Computed values

Compound  Symmetry  Theory  Result
Sc$_2$MnRh$_9$  P4/mmm, #123  r2SCAN meta-GGA  n(Sc 3d) per atom summed over filled states 1.8; centre of gravity of the occupied Sc 3d states with respect to the Fermi energy -2.51 eV; n(Mn 3d) per atom summed over filled states 5.5; centre of gravity of the occupied Mn 3d states with respect to the Fermi energy -2.85 eV; n(Rh 4d) per atom summed over filled states 8.3; centre of gravity of the occupied Rh 4d states with respect to the Fermi energy -2.58 eV
tetragonal Co9NdSi4  I4/mcm, no. 140  r2SCAN meta-GGA  formation enthalpy -0.4 eV/atom